Computed values

Q: What does r²SCAN give for crystalline CdW on amorphous HfO2 with 7 O/nm² between them (remark: a learned potential made the glass; this method failed its lab check)?
A: The effective work function is 4.592 eV.

Q: What does r²SCAN give for a-HfO2 with a Sc3Ir overlayer (remark: a learned potential made the glass; this method failed a lab check: effective work function on HfO₂)?
A: The effective work function is 3.383 eV.

Q: What does r²SCAN give for crystalline MgMo on amorphous ZrO2 (remark: a learned potential made the glass; this method failed its lab check)?
A: The effective work function is 3.446 eV.

Task: estimate the r²SCAN result for a-Al2O3 with a Be3Hf overlayer (remark: a learned potential made the glass; this method failed a lab check: effective work function on HfO₂).
Answer: effective work function 3.742 eV

Q: What does r²SCAN give for crystalline Ti on amorphous ZrO2 (remark: a learned potential made the glass; this method failed its lab check)?
A: The effective work function is 3.563 eV.

Q: What does r²SCAN give for a-Al2O3 with a largely disordered BeIr overlayer, with 7 O/nm² at the interface (remark: a learned potential made the glass; this method failed its lab check)?
A: The effective work function is 4.692 eV.

Task: estimate the r²SCAN result for a-ZrO2 with a Mo3Lu overlayer (remark: a learned potential made the glass; this method failed a lab check: effective work function on HfO₂).
Answer: effective work function 3.73 eV

Q: What does r²SCAN give for a-ZrO2 with a largely disordered AlBe overlayer, with 7 O/nm² at the interface (remark: a learned potential made the glass; this method failed its lab check)?
A: The effective work function is 3.334 eV.